Computed values

compound & symmetry & method & result \\
\hline
SrAu10Al2 & Fmmm & r2SCAN meta-GGA & EFG tensor eigenvalue V$_{zz}$ for Sr 3.76 ×10²¹ V/m²; Sr quadrupolar asymmetry parameter η$_Q$ 0.08; abs(C$_Q$) for Sr 27.8 MHz; maximum strontium nuclear quadrupole resonance (NQR) frequency 4.62 MHz; EFG tensor eigenvalue V$_{zz}$ for Al 0.46 ×10²¹ V/m²; Al quadrupolar asymmetry parameter η$_Q$ 0.79 \\
DyAgPb & P6$_3$mc & r2SCAN meta-GGA & EFG tensor eigenvalue V$_{zz}$ for Ag 0.85 ×10²¹ V/m²; Ag quadrupolar asymmetry parameter η$_Q$ 0.00; EFG tensor eigenvalue V$_{zz}$ for Pb 12.3 ×10²¹ V/m²; Pb quadrupolar asymmetry parameter η$_Q$ 0.00 \\
Sr$_4$BiSbO & Cmcm & r²SCAN+rVV10 & EFG tensor eigenvalue V$_{zz}$ for Bi -7.01 ×10²¹ V/m²; Bi quadrupolar asymmetry parameter η$_Q$ 0.65; abs(C$_Q$) for Bi 71.5 MHz; maximum bismuth nuclear quadrupole resonance (NQR) frequency 11.5 MHz; EFG tensor eigenvalue V$_{zz}$ for Sb -3.86 ×10²¹ V/m²; Sb quadrupolar asymmetry parameter η$_Q$ 0.57 \\
KLiCu2Te2 & C2/m & r2SCAN meta-GGA & EFG tensor eigenvalue V$_{zz}$ for K -0.77 ×10²¹ V/m²; K quadrupolar asymmetry parameter η$_Q$ 0.12; abs(C$_Q$) for K 1.13 MHz; maximum potassium nuclear quadrupole resonance (NQR) frequency 0.566 MHz; EFG tensor eigenvalue V$_{zz}$ for Li -0.064 ×10²¹ V/m²; Li quadrupolar asymmetry parameter η$_Q$ 0.78 \\
KCaBeF5 & C2/c & r2SCAN meta-GGA & EFG tensor eigenvalue V$_{zz}$ for K -3.90 ×10²¹ V/m²; K quadrupolar asymmetry parameter η$_Q$ 0.80; abs(C$_Q$) for K 5.69 MHz; maximum potassium nuclear quadrupole resonance (NQR) frequency 3.13 MHz; EFG tensor eigenvalue V$_{zz}$ for Ca -5.24 ×10²¹ V/m²; Ca quadrupolar asymmetry parameter η$_Q$ 0.54 \\
Ca4Zn3FeSi8O24 & P1 & r²SCAN+U & EFG tensor eigenvalue V$_{zz}$ for Fe 19.4 ×10²¹ V/m²; Fe quadrupolar asymmetry parameter η$_Q$ 0.17 \\
ScV$_6$Sn$_6$ & P6/mmm & r2SCAN meta-GGA & EFG tensor eigenvalue V$_{zz}$ for Sc -1.20 ×10²¹ V/m²; Sc quadrupolar asymmetry parameter η$_Q$ 0.00; abs(C$_Q$) for Sc 6.41 MHz; maximum scandium nuclear quadrupole resonance (NQR) frequency 1.37 MHz; EFG tensor eigenvalue V$_{zz}$ for V -6.47 ×10²¹ V/m²; V quadrupolar asymmetry parameter η$_Q$ 0.89 \\
Cu$_2$CdGeSe$_3$S & Cm & r2SCAN meta-GGA & EFG tensor eigenvalue V$_{zz}$ for Cu -1.49 ×10²¹ V/m²; Cu quadrupolar asymmetry parameter η$_Q$ 0.35; abs(C$_Q$) for Cu 7.91 MHz; maximum copper nuclear quadrupole resonance (NQR) frequency 4.04 MHz; EFG tensor eigenvalue V$_{zz}$ for Cd 4.45 ×10²¹ V/m²; Cd quadrupolar asymmetry parameter η$_Q$ 0.05 \\
K$_2$CrU$_2$Se$_6$ & C2/m & r²SCAN+rVV10 & EFG tensor eigenvalue V$_{zz}$ for K -1.67 ×10²¹ V/m²; K quadrupolar asymmetry parameter η$_Q$ 0.19; abs(C$_Q$) for K 2.43 MHz; maximum potassium nuclear quadrupole resonance (NQR) frequency 1.22 MHz; EFG tensor eigenvalue V$_{zz}$ for Cr -0.95 ×10²¹ V/m²; Cr quadrupolar asymmetry parameter η$_Q$ 0.34 \\
RbHg2S2Br & P21/m & r²SCAN+rVV10 & EFG tensor eigenvalue V$_{zz}$ for Rb 2.07 ×10²¹ V/m²; Rb quadrupolar asymmetry parameter η$_Q$ 0.28; abs(C$_Q$) for Rb 6.69 MHz; maximum rubidium nuclear quadrupole resonance (NQR) frequency 3.39 MHz; EFG tensor eigenvalue V$_{zz}$ for Br -3.51 ×10²¹ V/m²; Br quadrupolar asymmetry parameter η$_Q$ 0.76 \\
CHN$_5$O$_3$ & Cc & r²SCAN+rVV10 & EFG tensor eigenvalue V$_{zz}$ for C 1.06 ×10²¹ V/m²; C quadrupolar asymmetry parameter η$_Q$ 0.25; EFG tensor eigenvalue V$_{zz}$ for H 2.12 ×10²¹ V/m²; H quadrupolar asymmetry parameter η$_Q$ 0.33; abs(C$_Q$) for H 0.146 MHz; maximum hydrogen nuclear quadrupole resonance (NQR) frequency 0.122 MHz \\
YMgIr & Pnma & r2SCAN meta-GGA & EFG tensor eigenvalue V$_{zz}$ for Y 3.59 ×10²¹ V/m²; Y quadrupolar asymmetry parameter η$_Q$ 0.09; EFG tensor eigenvalue V$_{zz}$ for Mg -0.71 ×10²¹ V/m²; Mg quadrupolar asymmetry parameter η$_Q$ 0.17; abs(C$_Q$) for Mg 3.40 MHz; maximum magnesium nuclear quadrupole resonance (NQR) frequency 1.01 MHz \\
Ta$_3$RuRh$_2$ & Imma & r2SCAN meta-GGA & EFG tensor eigenvalue V$_{zz}$ for Ru 0.33 ×10²¹ V/m²; Ru quadrupolar asymmetry parameter η$_Q$ 0.97; abs(C$_Q$) for Ru 3.62 MHz; maximum ruthenium nuclear quadrupole resonance (NQR) frequency 0.963 MHz \\
YPtAsO & P4/nmm & r2SCAN meta-GGA & EFG tensor eigenvalue V$_{zz}$ for Y 9.22 ×10²¹ V/m²; Y quadrupolar asymmetry parameter η$_Q$ 0.00; EFG tensor eigenvalue V$_{zz}$ for As -1.38 ×10²¹ V/m²; As quadrupolar asymmetry parameter η$_Q$ 0.00; abs(C$_Q$) for As 10.4 MHz; maximum arsenic nuclear quadrupole resonance (NQR) frequency 5.18 MHz \\
Y5Bi4Se & I4/m & r²SCAN+rVV10 & EFG tensor eigenvalue V$_{zz}$ for Bi -1.24 ×10²¹ V/m²; Bi quadrupolar asymmetry parameter η$_Q$ 0.80; abs(C$_Q$) for Bi 12.6 MHz; maximum bismuth nuclear quadrupole resonance (NQR) frequency 1.99 MHz; EFG tensor eigenvalue V$_{zz}$ for Se 1.61 ×10²¹ V/m²; Se quadrupolar asymmetry parameter η$_Q$ 0.00 \\
Ti$_4$Ga$_2$CN & P$\bar{3}$m1 & r2SCAN meta-GGA & EFG tensor eigenvalue V$_{zz}$ for N -0.09 ×10²¹ V/m²; N quadrupolar asymmetry parameter η$_Q$ 0.00; abs(C$_Q$) for N 0.046 MHz; maximum nitrogen nuclear quadrupole resonance (NQR) frequency 0.035 MHz \\
Fe$_6$CoRh & P4/mmm & r2SCAN meta-GGA & EFG tensor eigenvalue V$_{zz}$ for Co 0.00 ×10²¹ V/m²; EFG tensor eigenvalue V$_{zz}$ for Rh 0.16 ×10²¹ V/m²; Rh quadrupolar asymmetry parameter η$_Q$ 0.00 \\
PbZnP$_2$O$_7$ & P2$_1$/c & r2SCAN meta-GGA & EFG tensor eigenvalue V$_{zz}$ for Pb -12.4 ×10²¹ V/m²; Pb quadrupolar asymmetry parameter η$_Q$ 0.75; EFG tensor eigenvalue V$_{zz}$ for Zn 5.52 ×10²¹ V/m²; Zn quadrupolar asymmetry parameter η$_Q$ 0.17; abs(C$_Q$) for Zn 16.3 MHz; maximum zinc nuclear quadrupole resonance (NQR) frequency 4.86 MHz \\
Mg$_2$Mo$_3$O$_8$ & P6$_3$mc & r²SCAN+U & EFG tensor eigenvalue V$_{zz}$ for Mo -8.42 ×10²¹ V/m²; Mo quadrupolar asymmetry parameter η$_Q$ 0.48; abs(C$_Q$) for Mo 4.48 MHz; maximum molybdenum nuclear quadrupole resonance (NQR) frequency 1.29 MHz \\
CoRhPd & Cmcm & r2SCAN meta-GGA & EFG tensor eigenvalue V$_{zz}$ for Pd 2.00 ×10²¹ V/m²; Pd quadrupolar asymmetry parameter η$_Q$ 0.22; abs(C$_Q$) for Pd 31.9 MHz; maximum palladium nuclear quadrupole resonance (NQR) frequency 9.47 MHz \\
MgZr2Zn2 & P4/mbm & r2SCAN meta-GGA & EFG tensor eigenvalue V$_{zz}$ for Mg 0.62 ×10²¹ V/m²; Mg quadrupolar asymmetry parameter η$_Q$ 0.00; abs(C$_Q$) for Mg 3.00 MHz; maximum magnesium nuclear quadrupole resonance (NQR) frequency 0.900 MHz; EFG tensor eigenvalue V$_{zz}$ for Zr 7.90 ×10²¹ V/m²; Zr quadrupolar asymmetry parameter η$_Q$ 0.22 \\
InNpO4(OH)2 & P-1 & r2SCAN meta-GGA & EFG tensor eigenvalue V$_{zz}$ for H 4.00 ×10²¹ V/m²; H quadrupolar asymmetry parameter η$_Q$ 0.08; abs(C$_Q$) for H 0.276 MHz; maximum hydrogen nuclear quadrupole resonance (NQR) frequency 0.213 MHz \\
LiYb$_4$AuO$_8$ & Cmmm & r2SCAN meta-GGA & EFG tensor eigenvalue V$_{zz}$ for Li 0.34 ×10²¹ V/m²; Li quadrupolar asymmetry parameter η$_Q$ 0.00; abs(C$_Q$) for Li 0.326 MHz; maximum lithium nuclear quadrupole resonance (NQR) frequency 0.163 MHz \\
Rb$_2$AgCl$_3$ & Pnma & r²SCAN+rVV10 & EFG tensor eigenvalue V$_{zz}$ for Ag -0.47 ×10²¹ V/m²; Ag quadrupolar asymmetry parameter η$_Q$ 0.54 \\
Sc$_6$Rh$_7$Ga$_{16}$ & Fm$\bar{3}$m & r2SCAN meta-GGA & EFG tensor eigenvalue V$_{zz}$ for Sc 3.72 ×10²¹ V/m²; Sc quadrupolar asymmetry parameter η$_Q$ 0.00; abs(C$_Q$) for Sc 19.8 MHz; maximum scandium nuclear quadrupole resonance (NQR) frequency 4.24 MHz \\
K$_3$Ce$_3$GeS$_8$ & R$\bar{3}$m & r²SCAN+rVV10 & EFG tensor eigenvalue V$_{zz}$ for K -1.57 ×10²¹ V/m²; K quadrupolar asymmetry parameter η$_Q$ 0.32; abs(C$_Q$) for K 2.29 MHz; maximum potassium nuclear quadrupole resonance (NQR) frequency 1.17 MHz; EFG tensor eigenvalue V$_{zz}$ for Ge -1.38 ×10²¹ V/m²; Ge quadrupolar asymmetry parameter η$_Q$ 0.00 \\
MgPt$_3$B & R$\bar{3}$m & r2SCAN meta-GGA & EFG tensor eigenvalue V$_{zz}$ for Mg 1.68 ×10²¹ V/m²; Mg quadrupolar asymmetry parameter η$_Q$ 0.00; abs(C$_Q$) for Mg 8.07 MHz; maximum magnesium nuclear quadrupole resonance (NQR) frequency 2.42 MHz; B quadrupolar asymmetry parameter η$_Q$ 0.00 \\
C28H32Cl2MnN8O2 & P-1 & r²SCAN+rVV10 & EFG tensor eigenvalue V$_{zz}$ for Mn 3.85 ×10²¹ V/m²; Mn quadrupolar asymmetry parameter η$_Q$ 0.12; abs(C$_Q$) for Mn 30.7 MHz; maximum manganese nuclear quadrupole resonance (NQR) frequency 9.18 MHz; EFG tensor eigenvalue V$_{zz}$ for O -13.6 ×10²¹ V/m²; O quadrupolar asymmetry parameter η$_Q$ 0.68 \\
AgAl$_4$ & Immm & r2SCAN meta-GGA & EFG tensor eigenvalue V$_{zz}$ for Ag -1.15 ×10²¹ V/m²; Ag quadrupolar asymmetry parameter η$_Q$ 0.73 \\
KTl(SeH)2 & I4/m & r2SCAN meta-GGA & EFG tensor eigenvalue V$_{zz}$ for H 1.55 ×10²¹ V/m²; H quadrupolar asymmetry parameter η$_Q$ 0.00; abs(C$_Q$) for H 0.107 MHz; maximum hydrogen nuclear quadrupole resonance (NQR) frequency 0.081 MHz; EFG tensor eigenvalue V$_{zz}$ for Se 36.8 ×10²¹ V/m²; Se quadrupolar asymmetry parameter η$_Q$ 0.04 \\
NiInHfTe$_3$ & P2$_1$/m & r²SCAN+rVV10 & EFG tensor eigenvalue V$_{zz}$ for Ni 3.62 ×10²¹ V/m²; Ni quadrupolar asymmetry parameter η$_Q$ 0.95; abs(C$_Q$) for Ni 14.2 MHz; maximum nickel nuclear quadrupole resonance (NQR) frequency 8.09 MHz; EFG tensor eigenvalue V$_{zz}$ for In 3.58 ×10²¹ V/m²; In quadrupolar asymmetry parameter η$_Q$ 0.49 \\
PtBeSi & Pnma & r2SCAN meta-GGA & EFG tensor eigenvalue V$_{zz}$ for Be 0.42 ×10²¹ V/m²; Be quadrupolar asymmetry parameter η$_Q$ 0.97; abs(C$_Q$) for Be 0.532 MHz; maximum beryllium nuclear quadrupole resonance (NQR) frequency 0.305 MHz; EFG tensor eigenvalue V$_{zz}$ for Si -0.97 ×10²¹ V/m² \\